Computed values

orthorhombic NbAsPCl₁₃ [Cmc2₁] / r2SCAN+rVV10 / DOS-weighted average of E − E_VBM over occupied Cl 3p states -2.14 eV
Ce2SCl4 [C2/c] / r2SCAN+U / DOS-weighted average of E − E_VBM over occupied Cl 3p states -3.23 eV
triclinic InIBr₂ [P1̄] / r2SCAN+rVV10 / DOS-weighted average of E − E_VBM over occupied Br 4p states -1.89 eV
Rb4U3SnS12 [Im-3m] / r2SCAN+rVV10 / DOS-weighted average of E − E_VBM over occupied Sn 5s states -5.86 eV / n(Sn 5p) per atom summed over filled states 1.8 / n(S 3p) per atom summed over filled states 4.4 / DOS-weighted average of E − E_VBM over occupied S 3p states -2.31 eV
orthorhombic Na₄SnTe₄ [P2₁2₁2₁] / r2SCAN+rVV10 / DOS-weighted average of E − E_VBM over occupied Te 5p states -1.48 eV
orthorhombic Ag₂BiGaS₄ [Pmn2₁] / r²SCAN / DOS-weighted average of E − E_VBM over occupied Ga 4s states -8.16 eV / n(Ga 4p) per atom summed over filled states 1.7 / n(S 3p) per atom summed over filled states 4.7 / DOS-weighted average of E − E_VBM over occupied S 3p states -2.76 eV
monoclinic CsAuPSeS₂ [C2/m] / r2SCAN+rVV10 / DOS-weighted average of E − E_VBM over occupied Se 4p states -1.54 eV / n(S 3p) per atom summed over filled states 4.6 / DOS-weighted average of E − E_VBM over occupied S 3p states -3.05 eV
trigonal MnUI₆ [P3̄1m] / r2SCAN+U+rVV10 / DOS-weighted average of E − E_VBM over occupied I 5p states -2.06 eV
CsCeHg2Br8 [P-1] / r2SCAN+rVV10 / DOS-weighted average of E − E_VBM over occupied Hg 5d states -7.38 eV / n(Br 4p) per atom summed over filled states 5.5 / DOS-weighted average of E − E_VBM over occupied Br 4p states -3.08 eV
RbSnI2Br [P21/m] / r2SCAN+rVV10 / DOS-weighted average of E − E_VBM over occupied I 5p states -1.73 eV / n(Br 4p) per atom summed over filled states 5.5 / DOS-weighted average of E − E_VBM over occupied Br 4p states -2.05 eV
MnIn3Br5 [I4/mcm] / r2SCAN+U+rVV10 / DOS-weighted average of E − E_VBM over occupied Br 4p states -2.95 eV
rhombohedral Ba₃NpS₆ [R3̄c] / r2SCAN+rVV10 / DOS-weighted average of E − E_VBM over occupied S 3p states -1.61 eV
monoclinic NaAgBiBr₅ [C2/c] / r2SCAN+rVV10 / DOS-weighted average of E − E_VBM over occupied Br 4p states -1.88 eV
orthorhombic Cs₂Ce₂Se₅ [Cmce] / r2SCAN+rVV10 / DOS-weighted average of E − E_VBM over occupied Se 4p states -1.84 eV
Cu2ZnSiSe2S2 [Fmm2] / r²SCAN / DOS-weighted average of E − E_VBM over occupied Se 4p states -3.85 eV / n(S 3p) per atom summed over filled states 4.9 / DOS-weighted average of E − E_VBM over occupied S 3p states -4.53 eV
triclinic Y₁₂SnSi₄S₂₈ [P1] / r²SCAN / DOS-weighted average of E − E_VBM over occupied S 3p states -2.29 eV